Computed values

compound, symmetry, method, isochoric specific heat at 298 K [J/(g K)]
Ba₃Hf₂TiO₉, P-3m1, r²SCAN, 0.322
LaBS3, Pna21, r²SCAN, 0.416
CaMn(SeO4)2, I-4m2, r2SCAN+U, 0.583
PbHo₂S₄, Pnma, r²SCAN, 0.246
Fr2TlF3, Cmcm, r²SCAN, 0.206
PbNi(SeO₃)₂, Cmc2₁, r2SCAN+U, 0.377
InAl₂As₃, Cc, r2SCAN+rVV10, 0.343
SrSb₂F₁₂, P-1, r2SCAN+rVV10, 0.542
Ba₂InAlSe₅, Cmc2₁, r2SCAN+rVV10, 0.264
rubidium chromate, Pnma, r²SCAN, 0.478
SrGa4O7, Pmn21, r²SCAN, 0.471